[HSE06 + spin-orbit coupling] cubic perovskite CsYbF3 (Pm-3m): thermoelectric power of the undoped crystal at 900 K = -595 μV/K
[r²SCAN0] Ba7Sr8Sn(O2)16 (P1): formation energy from the elements = -1.9 eV/atom
[r²SCAN] TaFeRuIr (#47): 5d orbital population per Ta atom (occupied states) = 3.9, occupied Ta 5d band center relative to the Fermi level = -3.50 eV, 3d orbital population per Fe atom (occupied states) = 6.5, occupied Fe 3d band center relative to the Fermi level = -3.12 eV, 4d orbital population per Ru atom (occupied states) = 7.4, occupied Ru 4d band center relative to the Fermi level = -2.77 eV
[Ziman's formula (on r²SCAN's electron-phonon coupling, with PBEsol's spin-orbit correction)] NaAuIn2 (#63): phonon-limited TCR at 300 K (r2SCAN, including any SOC correction) = 0.344 % per K
[PET-OMat-S (machine-learned potential)] ZrMn2 (#139): lowest ω_opt(Γ) (< 0 if imaginary) = 136.5 cm⁻¹
[r²SCAN] YPtZn2Al (Imm2): unscreened free-electron (Drude) plasma energy = 5.99 eV, lowest of the three principal unscreened plasma energies = 5.46 eV, lowest plasmon excitation energy = 13.71 eV, localized surface plasmon resonance quality factor −ε_1/ε_2 at 633 nm = 1.1, solar absorptance α_s (opaque) = 32 %, VLT (10 nm film) = 39 %
[r²SCAN] YAsS3 (#40): n (E ∥ a) = 2.369, index of refraction for b-polarized light = 2.444, index of refraction for c-polarized light = 2.419
[r²SCAN] Sr3(BO3)P (#194): hole eff. mass (ab plane) = 12 m0, c-axis hole mass m_h,c = 0.41 m0
[r²SCAN] K3SmO3 (#74): formation energy from the elements = -2.1 eV/atom
[r²SCAN+rVV10] Ag3VSeS3 (#160): band gap pressure coefficient = 39.1 meV/GPa, calculated derivative of the band gap with respect to ln V = -1.01 eV, calculated direct-gap volume deformation potential a_V = -1.41 eV, bulk modulus under hydrostatic loading = 25.7 GPa
[r²SCAN shifted to the HSE06 gap] Ba2BN2H (#62): n_a(589 nm) = 2.10, index of refraction for b-polarized light (589 nm) = 1.97, refractive index n_c at 589 nm = 2.14
[r²SCAN + spin-orbit coupling] CrPdAl2 (#123): μ_orb of Pd (spins ∥ c) = 0.012 μ_B, orbital moment per Pd atom (M ∥ a) = 0.010 μ_B